DFT results

Task: estimate the GFN1-xTB (tight binding) result for GaAl$_3$P$_4$ [Amm2].
Answer: unit cell volume 346.7 Å³ and number of atoms in the cell 16

Q: What does DFT-r2SCAN give for hafnium titanate (HfTiO$_4$) [Pnc2]?
A: The unit cell volume is 135.4 Å³ and the number of atoms in the cell is 12.

Q: What does WC give for MgZr$_2$Cu [P4mm]?
A: The volume of the conventional unit cell (4 atoms) is 77.15 Å³.

Q: What does DFT-r2SCAN give for Sc$_2$OS [R$\bar{3}$m]?
A: The cell volume (hexagonal axes, Z = 3) is 170.5 Å³.

Task: estimate the DFT (LDA) result for SnPtSe$_4$ [P2$_1$/m].
Answer: unit cell volume (Z = 2) 270.2 Å³

Q: What does HSE12 give for TiPdGeSi [Pmn2$_1$]?
A: The unit cell volume (8 atoms) is 126.9 Å³.

Q: What does DFT-r2SCAN give for SrSn$_2$S$_3$ [C2/m]?
A: The volume of the unit cell (Z = 2) is 309.6 Å³.

Q: What does r2SCAN+rVV10 give for Fr$_2$PdH$_4$ [I4/mmm]?
A: The unit cell volume is 350.6 Å³ and the number of atoms in the cell is 14.